Calculated properties

1. tetragonal CaIr₂Si₂ (I4/mmm): r2SCAN states at the Fermi level 0.25 per eV per atom
2. rhombohedral Zr₂AlN (R3̄m): r2SCAN states at the Fermi level 0.36 per eV per atom
3. orthorhombic Ba₂AuZrS₅ (Cmc2₁): r2SCAN+rVV10 states at the Fermi level 0.16 per eV per atom
4. tetragonal Cs₂In₇Bi (P4̄m2): r2SCAN states at the Fermi level 0.40 per eV per atom
5. monoclinic AuSnF (C2): r2SCAN states at the Fermi level 0.20 per eV per atom
6. monoclinic AuSn₄SeS₂ (P2/m): r2SCAN states at the Fermi level 0.29 per eV per atom
7. orthorhombic Ba₂Zn₂In (Cmmm): r2SCAN states at the Fermi level 0.62 per eV per atom
8. monoclinic V₃NiC (P2₁/m): r2SCAN states at the Fermi level 0.77 per eV per atom